AgBa2 in R-3m / r²SCAN / unit cell volume (hexagonal axes, 9 atoms) 470.1 Å³
Fe2Ge3 in P-4c2 / GGA-PBEsol / cell volume 264.4 Å³ / number of formula units Z 4
KZr2SbSe6 in P-31m / r²SCAN / cell volume V 321.4 Å³ / number of formula units Z 1
Ga2Ni4V3 in P-3m1 / r²SCAN / unit-cell volume 108.5 Å³ / number of atoms in the cell 9
TiBiO3 in R-3c / SCAN+rVV10 / unit cell volume (hexagonal axes, Z = 6) 360.0 Å³
RhAl3O6 in P-1 / r²SCAN+rVV10 / volume of the conventional unit cell 180.2 Å³ / number of formula units Z 2 / volume per atom 9.010 Å³
Zn4MgO5 in P3m1 / r²SCAN / cell volume 236.2 Å³ / number of formula units Z 2
Zr2S3 in C2/m / GGA-PBEsol / unit cell volume 393.0 Å³ / number of atoms in the cell 20
PdCa6Si2 in P-62m / r²SCAN / volume of the unit cell 247.7 Å³ / number of atoms in the cell 9
CoCd2TeO6 in P2_1/c / r²SCAN+U / unit cell volume (20 atoms) 232.0 Å³
Cs2PbC14Bi6 in P-6 / r²SCAN+rVV10 / unit cell volume 527.2 Å³ / number of formula units Z 1
Re3B in P6_3/mcm / r²SCAN / unit cell volume (16 atoms) 210.4 Å³